Simulation summary

crystal; functional; result
I4/mmm Bi2O2Te(103) on Ia-3 Mg3P2(110); r²SCAN+rVV10 with HSE06 band edges; "ΔEv (Bi2O2Te relative to Mg3P2) 0.945 eV; ΔEc (Bi2O2Te relative to Mg3P2) -1.09 eV"
Pna21 BiInO3(100) on F-43m GaAs(110); r²SCAN+rVV10 with HSE06 band edges; ΔEv (BiInO3 relative to GaAs) -1.95 eV